Simulation summary

When amorphous Ge<sub>6</sub>Te<sub>83</sub>Se<sub>11</sub> is calculated with r²SCAN+rVV10 (remark: a learned potential made the glass), the mass per unit volume is 5.55 g cm⁻³.
When largely disordered PbSr on amorphous ZrO2 with 7 O/nm² between them is calculated with r²SCAN with HSE06 band edges (remark: a learned potential made the glass; doubtful), the E<sub>F</sub> − E<sub>v</sub> at the interface is 3.651 eV.
We ran GGA-PBEsol on Ba2TaO4 in I4/mmm (at 2 GPa) and found that its DOS within ~0.2 eV of E<sub>F</sub> is 0.289 states/eV per atom.
When Rb<sub>2</sub>U<sub>3</sub>OsO<sub>12</sub> in C2/m, monoclinic is calculated with r²SCAN, the electron effective mass along the a axis is 9.5 m_0 and the electron m* (∥ b) is 13 m_0.
We ran r²SCAN on Pu2Te4O11Cl2 in P-1 and found that its energy above the hull (EAH) is 0.0 meV atom⁻¹, its cohesion energy is 4.43 eV per atom, its theoretical density is 5.84 g cm⁻³ and its energy of formation including the spin-orbit interaction is -1.830 eV per atom.
We ran r²SCAN on Ca<sub>2</sub>Pt<sub>4</sub>Ga<sub>3</sub>Al in P-4m2, tetragonal and found that its C11 is 144 GPa, its C12 is 100 GPa, its C13 is 105 GPa, its C33 is 177 GPa, its C44 is 43.5 GPa and its C66 is 51.4 GPa.
We ran r²SCAN on Y<sub>5</sub>Co<sub>2</sub>Ge in I4/mcm, tetragonal and found that its enthalpy of formation is -0.32 eV per atom.
When Sc3Os3BeGe2 in P-62m is calculated with r²SCAN, the enthalpy of formation is -0.66 eV per atom.
We ran r²SCAN+rVV10 with HSE06 band edges on Sb replacing Bi in bismuth(V) fluoride (BiF<sub>5</sub>) in I4/m, tetragonal and found that its ZPL (e⁻ capture at q = +1) is 2.72 eV, its Franck-Condon shift d<sub>FC</sub> for capture of an electron by a center of charge +1 is 1.73 eV, its mean phonon energy E<sub>ph</sub> for capture of an electron by the +1 charge state is 47 meV, its lower bound on the HR factor for electron capture at charge +1 is 36.6, its classical electron capture barrier ΔE<sub>b</sub> (initial charge +1) is 0.14 eV and its peak photon energy emitted if electron capture by the +1 charge state is radiative is 0.99 eV.
We ran r²SCAN on Pd2CoNi3Sn8 in P1 and found that its theoretical density is 8.882 g cm⁻³, its average nearest-neighbor distance ⟨d<sub>NN</sub>⟩ is 2.651 angstrom, its unit cell dimension a is 6.578 angstrom, its unit-cell edge length b is 6.664 angstrom, its cell parameter along the c axis is 6.666 angstrom and its average bond length from Ni to its 10 closest atoms is 2.690 angstrom.
We ran r²SCAN on SrCaCuGeSi<sub>2</sub> in Fmmm, orthorhombic and found that its volume-specific absorption cross-section σ<sub>abs</sub>/V of a small sphere in H₂O (400–700 nm) is 10 μm²/μm³ and its volume-specific absorption cross-section σ<sub>abs</sub>/V of a small sphere in H₂O (700–1350 nm) is 5.8 μm²/μm³.
We ran r²SCAN on Ba<sub>3</sub>RuN<sub>3</sub>(0001) in P6<sub>3</sub>/m, hexagonal (thickness t = 5.5 Å) and found that its DOS within ~0.2 eV of E<sub>F</sub> is 1.234 states/eV per atom.